Computed values

r2SCAN+rVV10 shifted to the HSE06 gap predicts that Sn2Tl2RbCl7 in #44 has a refractive index n along [100] at λ = 589 nm of 2.29, a n_b(589 nm) of 2.16 and a c-axis refractive index at 589 nm of 2.12.
r2SCAN+rVV10 shifted to the HSE06 gap gives Ba2P2Se6 in #14 a n_b(589 nm) of 2.51, a real part of the refractive index at 589 nm with the electric field 50° off the a axis of 2.59 and an index of refraction at 589 nm for light polarized 16° from the c-axis of 2.66.
r2SCAN+rVV10 shifted to the HSE06 gap predicts that AgCsO in #139 has a n(E ⊥ c) at 589 nm of 2.11 and a c-axis refractive index at 589 nm of 1.93.
r2SCAN shifted to the HSE06 gap gives Cs5IO6 in #12 a real part of the refractive index at 589 nm with the electric field 8° off the a axis of 1.80, a n_b(589 nm) of 1.81 and a refractive index at 589 nm nearly normal to the ab plane of 1.83.
r2SCAN shifted to the HSE06 gap predicts that RbAsP2O8 in #147 has a n(E ⊥ c) at 589 nm of 1.63 and a c-axis refractive index at 589 nm of 1.68.
r2SCAN+U shifted to the HSE06 gap gives ScFeTeO6 in #102 a n(E ⊥ c) at 589 nm of 2.08 and a c-axis refractive index at 589 nm of 2.19.
r2SCAN+rVV10 shifted to the HSE06 gap predicts that C12H10Cu3I3N6 in #2 has a real part of the refractive index at 589 nm with the electric field 12° off the a axis of 1.91, a refractive index at 589 nm in a direction 19° from the b axis of 2.16 and an index of refraction at 589 nm for light polarized 9° from the c-axis of 2.24.
r2SCAN+U shifted to the HSE06 gap gives Fe2K2Rb4O5 in #12 a n_b(589 nm) of 1.82, a real part of the refractive index at 589 nm with the electric field 43° off the a axis of 1.84 and an index of refraction at 589 nm for light polarized 43° from the c-axis of 1.88.
r2SCAN+U shifted to the HSE06 gap gives FeMgCaNaSi4O12 in #5 an index of refraction at 589 nm for light polarized 19° from the c-axis of 1.70, a n_b(589 nm) of 1.72 and a real part of the refractive index at 589 nm with the electric field 36° off the a axis of 1.74.
r2SCAN+rVV10 shifted to the HSE06 gap predicts that PbTiO3 in P21/m has a refractive index n for 589 nm light polarised normal to (001) of 2.30, a refractive index n along [100] at λ = 589 nm of 2.49 and a n_b(589 nm) of 2.53. As measured, PbTiO3 (P4mm) has a refractive index of 2.6676 (at 632.8 nm, in the basal plane, 298 K).
r2SCAN shifted to the HSE06 gap gives Na2NpTeO7 in Ama2 a refractive index n along [100] at λ = 589 nm of 1.93, a n_b(589 nm) of 1.95 and a c-axis refractive index at 589 nm of 1.93.
r2SCAN shifted to the HSE06 gap gives RhZnCuF6 in #102 a n(E ⊥ c) at 589 nm of 0.32 and a c-axis refractive index at 589 nm of 0.88.
r2SCAN shifted to the HSE06 gap predicts that ZrSnO4 in I-4m2 has a n(E ⊥ c) at 589 nm of 1.94 and a c-axis refractive index at 589 nm of 1.96.
r2SCAN shifted to the HSE06 gap predicts that NaAgC2 in P4/mmm has a n(E ⊥ c) at 589 nm of 1.93 and a c-axis refractive index at 589 nm of 2.38.
r2SCAN+U shifted to the HSE06 gap predicts that FeCuYRaO5 in #99 has a n(E ⊥ c) at 589 nm of 2.46 and a c-axis refractive index at 589 nm of 2.06.
r2SCAN shifted to the HSE06 gap predicts that Rb3Ag2CeF9 in P-3m1 has a n(E ⊥ c) at 589 nm of 2.12 and a c-axis refractive index at 589 nm of 3.15.
r2SCAN shifted to the HSE06 gap gives SnCaP4O12 in #15 a real part of the refractive index at 589 nm with the electric field 59° off the a axis of 1.65, a n_b(589 nm) of 1.66 and an index of refraction at 589 nm for light polarized 28° from the c-axis of 1.69.
r2SCAN+U shifted to the HSE06 gap gives FeNa2H2F8 in #12 an index of refraction at 589 nm for light polarized 30° from the c-axis of 1.49, a real part of the refractive index at 589 nm with the electric field 55° off the a axis of 1.63 and a n_b(589 nm) of 1.63.
r2SCAN+rVV10 shifted to the HSE06 gap predicts that ScCsP2Se3S4 in #5 has a refractive index n for 589 nm light polarised normal to (001) of 2.29, a n_b(589 nm) of 2.48 and a refractive index n along [100] at λ = 589 nm of 2.50.
r2SCAN shifted to the HSE06 gap predicts that ScK5O4 in #59 has a refractive index n along [100] at λ = 589 nm of 1.68, a n_b(589 nm) of 1.69 and a c-axis refractive index at 589 nm of 1.66.
r2SCAN shifted to the HSE06 gap gives Y2SmNa3S6 in #12 a refractive index n for 589 nm light polarised normal to (001) of 2.22, a n_b(589 nm) of 2.36 and a refractive index n along [100] at λ = 589 nm of 2.36.
r2SCAN+rVV10 shifted to the HSE06 gap gives Bi2Te2Se in #11 a refractive index n along [100] at λ = 589 nm of 4.05, a n_b(589 nm) of 4.91 and a refractive index n for 589 nm light polarised normal to (001) of 5.67.
r2SCAN shifted to the HSE06 gap predicts that Al2CdSiO6 in #15 has a real part of the refractive index at 589 nm with the electric field 5° off the a axis of 1.69, a n_b(589 nm) of 1.71 and a refractive index at 589 nm nearly normal to the ab plane of 1.73.
r2SCAN shifted to the HSE06 gap gives LuBa4SbO8 in #65 a refractive index n along [100] at λ = 589 nm of 1.94, a n_b(589 nm) of 1.97 and a c-axis refractive index at 589 nm of 1.94.